compound	symmetry	functional	Re(ε) at 633 nm	imaginary part of the dielectric constant at a wavelength of 633 nm
tetragonal Rh₂CuAl₃	P4/mmm	r2SCAN meta-GGA	-11	18
tetragonal Co₂MoAl	P4/mmm	r2SCAN meta-GGA	2.6	26
Ca2Ir2ZnIn3	Cm	r2SCAN meta-GGA	-3.9	17
HfZr6Zn	Pm-3	r2SCAN meta-GGA	-9.0	24
orthorhombic Sc₆Ni₂In	Immm	r2SCAN meta-GGA	-2.6	17
hexagonal Hf₂PN	P6₃/mmc	r2SCAN meta-GGA	0.27	21
tetragonal La₂MgAu₄Zn₃	P4̄m2	r2SCAN meta-GGA	-9.7	12
orthorhombic TaNb₄W₃	Pmna	r2SCAN meta-GGA	-2.2	22
Ba3PtIn3Sn2	P-62m	r2SCAN meta-GGA	-3.2	18
ThCuAsO	P4/nmm	r2SCAN meta-GGA	20	11
trigonal ordered HgSe₀.₅S₀.₅	P3m1	r2SCAN+rVV10	9.0	3.6
tetragonal La₂Rh₄Sn₃Bi	P4̄m2	r2SCAN meta-GGA	-0.31	12
tetragonal Pd₂TaIn	P4/mmm	r2SCAN meta-GGA	-3.7	14
orthorhombic Sr₂GaSnBi	Pmmn	r2SCAN+rVV10	10	16
cubic CaYMgZn	F4̄3m	r2SCAN meta-GGA	-1.2	11
LaTaRu	P4/nmm	r2SCAN meta-GGA	5.7	22